First-principles data

DFT (r2SCAN) run on SrTi3Ag5 [P2_1/m] finished: cell volume (Z = 2) = 350.8 Å³
r²SCAN+rVV10 run on CuCdAl3Sb4 [P-43m] finished: unit cell volume (Z = 1) = 246.5 Å³
PET-OMAD-S (machine-learned potential) run on InGaAl4As6 [Cm] finished: unit-cell volume = 568.3 Å³, number of atoms in the cell = 24
PW91 run on ZnTiO3 [C2/m] finished: unit cell volume (Z = 4) = 232.8 Å³, volume per atom = 11.64 Å³